Simulation summary

alpha-TiNI [Pmmn], Te on I's site, in equilibrium with the phases into which the crystal would decompose
functional: r²SCAN+rVV10 with HSE06 band edges
remark: further charges may be stable
E_f(q = +1, EF = E_VBM): 1.28 eV
E_f(q = 0, EF = E_VBM): 1.72 eV
E_f(q = -1, EF = E_VBM): 2.09 eV

tetragonal Y₂NiIr₄Si₃ [P4̄m2, tetragonal], (100) facet, YIr₂Si₂-terminated, with YNiIr₂Si beneath
functional: r2SCAN meta-GGA
work function: 4.29 eV

cubic Sr₃Au₄Al₄ [I4̄3m, cubic]
functional: r2SCAN meta-GGA
bulk modulus K: 69 GPa

monoclinic Ca₇Cu₁₇O₂₄ [Pm, monoclinic]
functional: HSE06 hybrid DFT
maximum absolute local magnetic moment on Cu (atomic-sphere integration): 0.73 μB
maximum absolute local magnetic moment on O (atomic-sphere integration): 0.16 μB